{"formula": "Al2WO6", "sg": "P-31m", "case": "at 600 K", "xc": "r²SCAN", "lattice thermal conductivity κL [W/(m K)]": 9.7, "κL (isotopically pure) [W/(m K)]": 9.7, "κph with boundary scattering for 100 nm grains [W/(m K)]": 7.3, "lattice thermal diffusivity (D_lat) [mm²/s]": 2.4, "isochoric heat capacity per unit volume [MJ/(m³ K)]": 3.98, "heat-capacity-weighted anharmonic phonon linewidth as a percentage of frequency": 2.1}
{"formula": "6H-Ru2FeBa3O9", "case": "temperature: 600 K", "xc": "r2SCAN+U", "remark": "metallic, and in good metals electrons carry most of the heat; the lattice part leaves out scattering by electrons, so may be too high", "κL along a [W/(m K)]": 2.0, "κL,b [W/(m K)]": 2.0, "c-axis lattice thermal conductivity [W/(m K)]": 2.0}
{"formula": "ZnMn3O7", "sg": "R-3", "case": "(0001) surface, ending in Zn over 7 O, from the bulk band edges", "xc": "HSE", "E_vac − E_CBM [eV]": 5.09}
{"formula": "Co4Si3", "sg": "Im-3m", "xc": "r²SCAN", "theoretical density [g/cm³]": 6.87, "energy above the lowest-energy combination of other phases [meV per atom]": 118, "cohesive energy [eV per atom]": 4.99, "density of states at the Fermi level [per eV per atom]": 0.26}
{"formula": "Cu4Sr3As4", "sg": "P-3m1", "xc": "r²SCAN", "plasma frequency [eV]": 2.75, "rms band velocity at the Fermi level [×10⁵ m/s]": 3.80, "ρ0λ product [×10⁻¹⁶ Ω m²]": 27.2, "minimum plasma energy ħω_p [eV]": 0.50, "ωp,max [eV]": 3.35, "figure of merit ρλ along the optimal transport axis [×10⁻¹⁶ Ω m²]": 18.4}
{"formula": "PtGe", "sg": "C2/m", "xc": "r²SCAN", "σ_abs/V for a small spherical nanoparticle in water at λ = 400–700 nm [μm²/μm³]": 15, "σ_abs/V for a small spherical nanoparticle in water at λ = 700–1350 nm [μm²/μm³]": 4.6}
{"formula": "AgRh2Zr", "sg": "P4/mmm", "xc": "r²SCAN", "real relative permittivity (n² − k²) at 633 nm": 24, "imaginary part of the dielectric function at 633 nm": 29}
{"formula": "C15H16N2O3", "sg": "P-1", "xc": "r²SCAN", "Eg (r2SCAN, no SOC) [eV]": 3.38}
{"formula": "ZnCu2Hf2", "sg": "P4/mbm", "xc": "r²SCAN", "hyperbolic bandwidth [eV]": 0.00, "average interband ε₂ between 800 and 2500 nm": 32}
{"formula": "MoNaSiO5", "sg": "C2/c", "xc": "r2SCAN+U", "electron occupation of the 4d subshell per molybdenum atom": 3.4, "molybdenum 4d band centre (filled states only, valence band top at zero) [eV]": -5.17, "electron occupation of the 3p subshell per silicon atom": 0.9, "silicon 3p band centre (filled states only, valence band top at zero) [eV]": -5.63, "electron occupation of the 2p subshell per oxygen atom": 5.0, "oxygen 2p band centre (filled states only, valence band top at zero) [eV]": -4.14}
{"formula": "ordered Ga0.5Al0.5N", "sg": "P3m1", "case": "nitrogen vacancy (V_N), Wyckoff site 1b, x = 1/3, y = 2/3, z = 0.87", "xc": "r2SCAN with HSE06 band edges", "E_ZPL (hole capture, initial charge 0) [eV]": 3.54, "relaxation energy for hole capture in charge state 0 [eV]": 0.76, "mean phonon energy ħω for hole capture at q = 0 [meV]": 52, "lower bound on the Huang–Rhys factor S for hole capture in charge state 0": 14.6, "classical activation barrier to radiationless hole capture at a centre of charge 0 [eV]": 2.52, "photoluminescence peak energy for radiative recombination of a valence-band hole with the defect in charge state 0 [eV]": 2.78}
{"formula": "SrAl2P2", "sg": "R-3m", "xc": "GGA-PBEsol", "arithmetic mean of the Voigt and Reuss shear moduli [GPa]": 43.47, "VRH-averaged elastic modulus E [GPa]": 107.3, "elastic constant C11 [GPa]": 135.7, "elastic constant C12 [GPa]": 32.36, "elastic constant C13 [GPa]": 37.04, "elastic constant C33 [GPa]": 122.6}
{"formula": "CoSO4", "sg": "P3121", "xc": "r2SCAN+U shifted to the HSE06 gap", "refractive index extrapolated to infinite wavelength": 1.63, "ε_inf": 2.65, "refractive index at a wavelength of 589 nm": 1.64, "optical anisotropy Δn in the long-wavelength limit": 0.019, "birefringence (λ = 589 nm)": 0.020, "Abbe number": 56}
{"formula": "Zn2GeSe4", "sg": "I-42m", "xc": "r²SCAN", "average atomic basin volume of zinc from Bader analysis [Å^3]": 14.8, "average atomic basin volume of germanium from Bader analysis [Å^3]": 15.8, "average atomic basin volume of selenium from Bader analysis [Å^3]": 31.6}
{"formula": "Ni2HfB4", "sg": "Immm", "xc": "r²SCAN", "elastic stiffness constant C44 [GPa]": 119, "elastic stiffness constant C55 [GPa]": 113, "elastic stiffness constant C66 [GPa]": 147}
{"formula": "tetragonal MgSb2O6(001)/cubic Si(111) interface", "xc": "r2SCAN+rVV10 with HSE06 band edges", "ΔEv (film relative to the substrate) [eV]": -2.92, "ΔEc (film relative to the substrate) [eV]": -0.760}
{"formula": "Al4In2N3P3", "sg": "P1", "case": "neutral antisite indium on the aluminum sublattice (In_Al) (site 1 of 4), relative to the pure elements, supercell of 24 atoms", "xc": "GGA-PBEsol", "E_f [eV]": 2.11}
{"formula": "MnSiF6", "sg": "R-3", "xc": "r2SCAN+U", "TN [K]": 1.2, "magnetic ordering temperature in the mean-field approximation [K]": 1.8, "Curie–Weiss θ [K]": -2.0, "magnon bandwidth [meV]": 0.20, "spin-wave velocity vsw (maximum) [km/s]": 0.13, "lowest magnon velocity [km/s]": 0.05}
{"formula": "diamond cubic Si", "sg": "Fd-3m", "case": "bismuth-fluorine pair (Bi_Si–F_i)", "xc": "r²SCAN", "pairing energy for (Bi_Si-F_i)•• from Bi_Si• + F_i• (energy cost of separating the pair) [eV]": -0.47, "pairing energy for (Bi_Si-F_i)× from Bi_Si• + F_i′ (energy cost of separating the pair) [eV]": 0.87}
{"formula": "MoO2Cl2", "sg": "Cmc21", "xc": "r²SCAN", "shear modulus [GPa]": 9, "E-modulus [GPa]": 20}
{"formula": "LaCa2GeN", "sg": "P4/mmm", "xc": "r²SCAN", "plasma frequency [eV]": 0.76, "rms band velocity at the Fermi level [×10⁵ m/s]": 4.93, "ρ0λ product [×10⁻¹⁶ Ω m²]": 450, "minimum plasma energy ħω_p [eV]": 0.40, "ωp,max [eV]": 0.88, "figure of merit ρλ along the optimal transport axis [×10⁻¹⁶ Ω m²]": 344}
{"formula": "Tl3NbS4", "sg": "I-43m", "xc": "r2SCAN+rVV10 and r2SCAN", "Fröhlich polaron constant α of conduction electrons": 2.90, "electron polaron binding energy Ep [meV]": 56, "electron polaron mass [mₑ]": 2.3, "αh": 2.53, "hole polaron binding energy [meV]": 48, "hole polaron effective mass [mₑ]": 1.6}
{"formula": "Mg14ZnNiO16", "sg": "P4/mmm", "xc": "r2SCAN+U", "phonon cut-off frequency ν_max [1/cm]": 688, "highest longitudinal-optic mode frequency at the Brillouin zone centre [1/cm]": 685, "phonon band center [1/cm]": 388, "Debye temperature from the first moment of the phonon density of states [K]": 745, "largest frequency gap in the phonon band structure [1/cm]": 0, "zero-point vibrational energy (ZPVE) [meV per atom]": 72.2}
{"formula": "PdNi5", "sg": "Cmmm", "xc": "r²SCAN", "PDOS(EF) of nickel 3d orbitals per eV per atom of Ni": 1.28, "PDOS(EF) of palladium 4d orbitals per eV per atom of Pd": 0.48}